Calculated properties

With r2SCAN, we obtain for the nickel zinc antimonide Ni9ZnSb2 [P4/mmm, tetragonal] a volume of 12.0 Å³ per atom.

With PBEsol, we obtain for intermetallic TiAl5 [Amm2, orthorhombic] a volume of 16.0 Å³ per atom.

Calculations on intermetallic AlZr2Sn [I4/mmm, tetragonal] with HSE06 yield a volume of 20.5 Å³ per atom.

Calculations on Dy2TmN3 [P-3m1] with r2SCAN yield a volume of 14.3 Å³ per atom.

Calculations on the radium platinum americium oxide Ra2PtAmO6 [Fm-3m, cubic] with r2SCAN yield a volume of 15.3 Å³ per atom.

With r2SCAN, we obtain for Sr3Nb3Mo4Se14F3 [P-6] a volume of 23.1 Å³ per atom.

Calculations on a disordered solid solution of Mn0.75Cr0.25Si [P2_13, cubic] with r2SCAN yield a volume of 11.9 Å³ per atom.

With LDA, we obtain for the tantalum aluminum boride Ta3AlB8 [P6/mmm, hexagonal] a volume of 8.7 Å³ per atom.